* MnNi2 (I41/amd, no. 141): r²SCAN unit cell volume 276.2 Å³, number of formula units Z 8, volume per atom 11.51 Å³